compound & space group & system & method & remark & computed band gap [eV] & experimental value \\
\hline
FeScBC & #129 & - & HSE06 & - & 0.00 & - \\
HgMgO₂ & #166 & - & HSE06 & - & 3.20 & - \\
CH₄ & #217 & at p = 1.5 GPa & rVV10 & - & 7.88 & - \\
B2NP & P3m1 & - & MN15-L & - & 0.35 & - \\
La₅Mg₆Sr (1 0 0) & #71 & slab thickness = 8.3 Å & vdW-DF3-opt1 & - & 0.00 & - \\
Ti₄FeS₈ & #12 & - & HSE06 & - & 0.00 & - \\
PaCo₃O₆ & #2 & - & HSE06 & - & 2.34 & - \\
MoRbSeO₆ & #149 & lattice fixed to that of RbMoTeO₆ & LDA+SOC & - & 0.00 & - \\
Ti3VAl2N2 & P-3m1 & P-3m1 order with 17% unlike pairs & r²SCAN & - & 0.00 & - \\
Li(H2SeO3)(HSeO3) & Pc & on the r2SCAN structure & G0W0@HSE06 & - & 7.72 & optical gap = 4.9 eV (single crystal, 298 K, approximate value, optical absorption edge) \\
Al₈Ag₅₅Mo & #123 & - & revTPSS & - & 0.00 & - \\
CrMoCN & P-3m1 & (11-20) surface, 6.9 Å film & r²SCAN & doubtful & 0.00 & - \\